[hybrid DFT (HSE06)] orthorhombic HfO2 (hafnium dioxide) (space group Pca21, no. 29), lanthanum–tantalum complex (La(Hf)–Ta(Hf)) (remark: some electrons of La_Hf–Ta_Hf(-6) may be the host's own; La_Hf–Ta_Hf(-6) may not be converged; shallow levels aren't counted): lowest charge at which the defect is stable = -6 e
[hybrid DFT (HSE06)] wurtzite GaN (space group P63mc), Si on Ga's site next to interstitial F (remark: shallow levels aren't counted): lowest charge at which the defect is stable = 0 e
[hybrid DFT (HSE06)] zinc-blende CdTe (space group F-43m), Cl on Te's site next to Cl on Te's site (remark: the host may rearrange around Cl_Te–Cl_Te(0); shallow levels aren't counted): lowest charge at which the defect is stable = 0 e